Task: estimate the r²SCAN result for A15 vanadium-gallium (100) (V termination above V₂Ga and, on the other side, V₂Ga termination above V).
Answer: mean surface excess energy per unit area 2.30 J m-2 and average isotropic surface stress (positive = tensile) 1.9 N/m

Q: What does HSE06+SOC give for holes in BaSrCaWO6 (P-1) (remark: The holes are so heavy that they may hop rather than move in bands, which the calculation assumes)?
A: The 300 K Seebeck coefficient when doped to 1e+18 carriers per cubic centimeter is 802 μV K⁻¹, the 300 K Seebeck coefficient when doped to 1e+19 carriers per cubic centimeter is 604 μV K⁻¹, the 300 K Seebeck coefficient when doped to 1e+20 carriers per cubic centimeter is 406 μV K⁻¹ and the 300 K Seebeck coefficient when doped to 1e+21 carriers per cubic centimeter is 210 μV K⁻¹.

Q: What does r²SCAN+rVV10 give for K2NaYCl6 (P21/c)?
A: The Y–Cl nearest-neighbor distance is 2.62 angstrom, the Na–Cl nearest-neighbor distance is 2.73 angstrom and the K–Cl nearest-neighbor distance is 3.10 angstrom.

Q: What does r²SCAN give for rutile niobium dioxide?
A: The unscreened Drude plasma energy is 4.59 eV, the minimum principal-axis bare plasma energy ħω_p,min is 3.07 eV, the lowest plasmon frequency is 2.96 eV, the optical transparency window width ΔE above the plasmon is 0.72 eV, the localised surface plasmon Q factor (−ε_1/ε_2) for 633 nm light is 0.28 and the solar absorptivity of the opaque material is 56 %.

Task: estimate the DD-RSH-CAM result for Cd₃STe₂ (Imm2, #44) (-2% (001) biaxial strain).
Answer: theoretical band gap 1.59 eV

Q: What does r²SCAN give for yttrium nickel copper antimonide (Y₂Ni₄CuSb₃) (P4̄m2, #115)?
A: The CIELAB lightness is 70, the CIE 1976 a* coordinate is 2, the b* (CIELAB color) is 2 and the C* (CIELAB color) is 3.

Task: estimate the r²SCAN+rVV10 result for thallium thulium cadmium chloride (TlTmCdCl₆) (P3̄1c, #163).
Answer: Tm–Cl nearest-neighbor distance 2.60 angstrom, Cd–Cl nearest-neighbor distance 2.63 angstrom and Tl–Cl nearest-neighbor distance 3.15 angstrom

Q: What does r²SCAN give for intermetallic AuInSn (F4̄3m, #216)?
A: The Im ε_inter at ħω = 0.5 eV is 54, the Im ε_inter at ħω = 0.75 eV is 39, the Im ε_inter at ħω = 1 eV is 24, the Im ε_inter at ħω = 1.25 eV is 24, the Im ε_inter at ħω = 1.5 eV is 38 and the Im ε_inter at ħω = 2 eV is 36.

Task: estimate the r²SCAN and r²SCAN+rVV10 result for TeSe₂O₆ (R3, #146).
Answer: largest purely electronic Pockels coefficient r_el 0.70 pm/V

Task: estimate the r²SCAN+rVV10 shifted to the HSE06 gap result for ordered W₀.₅Mo₀.₅TeSe (P6̄m2, #187).
Answer: theoretical optical absorption onset relative to E_g 0.55 eV, direct absorption onset at α = 10 μm⁻¹ 1.72 eV, direct absorption coefficient at 589 nm 26 per μm and ideal solar cell efficiency η (thickness L = 0.5 μm, direct absorption) 19.4 %

Task: estimate the r²SCAN+rVV10 result for AlNS2Cl4 (Pnma).
Answer: distance to the convex hull 123 meV per atom, atomisation energy per atom 3.37 eV per atom and ρ_calc 2.01 g/cm^3

Q: What does r²SCAN+SOC give for silver phosphate (I4̄2m, #121) (remark: The undoped crystal's own electrons and holes change the coefficient by 10 μV/K or more up to 10¹⁹ per cm³ at 600 K and up to 10²⁰ at 900 K, and the second set's often at heavier doping and lower temperature too. Those values, of which some even have their sign reversed, hang on the gap, and on giving electrons and holes the same relaxation time. r2SCAN usually makes a gap too narrow. HSE06 gives these bands a gap of 1.64 eV)?
A: The intrinsic S_aa(300 K) is -344 μV K⁻¹, the intrinsic S_aa(600 K) is -168 μV K⁻¹, the intrinsic S_aa(900 K) is -125 μV K⁻¹, the undoped thermopower at 300 K with ∇T along c is -602 μV K⁻¹, the undoped thermopower at 600 K with ∇T along c is -357 μV K⁻¹ and the undoped thermopower at 900 K with ∇T along c is -271 μV K⁻¹.

Task: estimate the r²SCAN result for Sm₃Si₆N₁₁ (P4bm, #100).
Answer: highest phonon frequency ω_max 1201 cm^-1, highest longitudinal-optic mode frequency at the Brillouin zone centre 1201 cm^-1, ⟨ω_ph⟩ 518 cm^-1, first-moment Debye temperature 993 K, maximum phonon gap 98 cm^-1 and ZPE 96.3 meV per atom

Task: estimate the r²SCAN result for Ir2PtZn8 (Cmmm).
Answer: DOS at the Fermi level 0.39 per eV per atom

Q: What does r²SCAN+rVV10 give for CsAgMnTe3 (P21/m)?
A: The PDOS(E_F) of silver 4d orbitals per eV per atom of Ag is 0.076, the PDOS(E_F) of manganese 3d orbitals per eV per atom of Mn is 0.30, the PDOS(E_F) of tellurium 5s orbitals per eV per atom of Te is 0.014 and the PDOS(E_F) of tellurium 5p orbitals per eV per atom of Te is 0.60.

In the lab, ThN (Fm-3m) shows a formation enthalpy of -93.5 kcal/mol, or -2.03 eV/atom (single crystal, 298 K).
Q: What does PET-OMat (a learned potential that was trained on PBE), at its own relaxed structure and not DFT's give for rocksalt thorium mononitride (Fm3̄m, #225)?
A: The E_f is -1.57 eV per atom.